Simulation summary

| Formula | Symmetry | Method | Result |
|---|---|---|---|
| CaV2B6 | Immm, no. 71 | r²SCAN | mean Bader charge (Ca) 1.35 e; mean Bader charge (V) 1.25 e; mean Bader charge (B) -0.64 e |
| SrRh4As12 | Im-3, no. 204 | r²SCAN | mean Bader charge (Sr) 1.44 e; mean Bader charge (Rh) -0.18 e; mean Bader charge (As) -0.06 e |
| Cs2CuI2Br4 | I4/mmm | r2SCAN+rVV10 | mean Bader charge (Cs) 0.85 e; mean Bader charge (Cu) 0.75 e; mean Bader charge (I) -0.05 e; mean Bader charge (Br) -0.59 e |
| Tb2Co3Ge5 | Ibam, no. 72 | r²SCAN | mean Bader charge (Tb) 1.59 e; mean Bader charge (Co) -0.40 e; mean Bader charge (Ge) -0.40 e |
| Zr13S24 | P-1, no. 2 | r²SCAN | mean Bader charge (Zr) 2.11 e; mean Bader charge (S) -1.14 e |
| Ba3Mg2In | Cmmm, no. 65 | r²SCAN | mean Bader charge (Ba) 0.98 e; mean Bader charge (Mg) -0.76 e; mean Bader charge (In) -1.42 e |
| thortveitite-type Co2As2O7 | - | r2SCAN+U | mean Bader charge (Co) 1.49 e; mean Bader charge (As) 2.90 e; mean Bader charge (O) -1.25 e |
| Mg2In3Sn2 | P-1, no. 2 | r²SCAN | mean Bader charge (Mg) 1.42 e; mean Bader charge (In) -0.39 e; mean Bader charge (Sn) -0.83 e |
| Sc4Pt5Cu | P4/mmm, no. 123 | r²SCAN | mean Bader charge (Sc) 1.68 e; mean Bader charge (Pt) -1.38 e; mean Bader charge (Cu) 0.21 e |
| Rh7Sn3B2 | Cmmm, no. 65 | r²SCAN | mean Bader charge (Rh) -0.36 e; mean Bader charge (Sn) 0.77 e; mean Bader charge (B) 0.11 e |
| NiCu3Al4 | P4/mmm, no. 123 | r²SCAN | mean Bader charge (Ni) -2.00 e; mean Bader charge (Cu) -1.50 e; mean Bader charge (Al) 1.62 e |
| Sr2Rh3Ir | R-3m | r²SCAN | mean Bader charge (Sr) 1.30 e; mean Bader charge (Rh) -0.59 e; mean Bader charge (Ir) -0.84 e |
| WMo7 | R-3m | r²SCAN | mean Bader charge (W) -0.18 e; mean Bader charge (Mo) 0.03 e |
| Ca2Pd6GeB | R-3m, no. 166 | r²SCAN | mean Bader charge (Ca) 1.44 e; mean Bader charge (Pd) -0.51 e; mean Bader charge (Ge) 0.03 e; mean Bader charge (B) 0.17 e |
| SrAu2In4 | Cmmm | r²SCAN | mean Bader charge (Sr) 1.48 e; mean Bader charge (Au) -1.00 e; mean Bader charge (In) 0.13 e |
| C7H12NO5P | P-1, no. 2 | r2SCAN+rVV10 | mean Bader charge (C) 0.17 e; mean Bader charge (H) 0.28 e; mean Bader charge (P) 3.87 e; mean Bader charge (O) -1.44 e; mean Bader charge (N) -1.20 e |
| Mg5Au4Zn4 | I4/m, no. 87 | r²SCAN | mean Bader charge (Mg) 1.57 e; mean Bader charge (Au) -2.11 e; mean Bader charge (Zn) 0.14 e |
| Sr4MgGa3 | Pmm2, no. 25 | r²SCAN | mean Bader charge (Sr) 1.26 e; mean Bader charge (Mg) -0.18 e; mean Bader charge (Ga) -1.61 e |
| Ga4As3P | P-43m, no. 215 | r²SCAN | mean Bader charge (Ga) 0.80 e; mean Bader charge (As) -0.77 e; mean Bader charge (P) -0.89 e |
| LiTaO3 | Pnma | r²SCAN | mean Bader charge (Li) 0.90 e; mean Bader charge (Ta) 2.97 e; mean Bader charge (O) -1.29 e |
| 6H-BaRuO3 | P63/mmc | r²SCAN | mean Bader charge (Ba) 1.61 e; mean Bader charge (Ru) 1.79 e; mean Bader charge (O) -1.13 e |
| RhSnF6 | P-1, no. 2 | r²SCAN | mean Bader charge (Rh) 1.37 e; mean Bader charge (Sn) 2.84 e; mean Bader charge (F) -0.70 e |
| La2Pt4In3 | Cmce, no. 64 | r²SCAN | mean Bader charge (La) 1.58 e; mean Bader charge (Pt) -1.17 e; mean Bader charge (In) 0.50 e |
| Pb3ZrTi2O9 | Pmm2, no. 25 | r²SCAN | mean Bader charge (Pb) 1.42 e; mean Bader charge (Zr) 2.63 e; mean Bader charge (Ti) 2.29 e; mean Bader charge (O) -1.27 e |
| Na2SrCaCl6 | R3, no. 146 | r2SCAN+rVV10 | mean Bader charge (Na) 0.88 e; mean Bader charge (Sr) 1.63 e; mean Bader charge (Ca) 1.61 e; mean Bader charge (Cl) -0.83 e |
| Y6RhPd2 | Immm | r²SCAN | mean Bader charge (Y) 1.15 e; mean Bader charge (Rh) -2.90 e; mean Bader charge (Pd) -1.99 e |
| ScPdGa2 | Pnma, no. 62 | r²SCAN | mean Bader charge (Sc) 1.57 e; mean Bader charge (Pd) -0.96 e; mean Bader charge (Ga) -0.31 e |
| MgRh3C | Pm-3m, no. 221 | r²SCAN | mean Bader charge (Mg) 1.62 e; mean Bader charge (Rh) -0.28 e; mean Bader charge (C) -0.78 e |
| TiNiH3 | Cmcm, no. 63 | r²SCAN | mean Bader charge (Ti) 1.61 e; mean Bader charge (Ni) -0.20 e; mean Bader charge (H) -0.47 e |
| Dy2(CO3)3 | I2_13, no. 199 | r²SCAN | mean Bader charge (Dy) 2.32 e; mean Bader charge (C) 2.39 e; mean Bader charge (O) -1.31 e |
| BiZrTaO6 | P-31c, no. 163 | r²SCAN | mean Bader charge (Bi) 2.10 e; mean Bader charge (Zr) 2.66 e; mean Bader charge (Ta) 2.99 e; mean Bader charge (O) -1.29 e |
| tetragonal LiMnO2 | I4_1/amd, no. 141 | r2SCAN+U | mean Bader charge (Li) 0.91 e; mean Bader charge (Mn) 1.77 e; mean Bader charge (O) -1.34 e |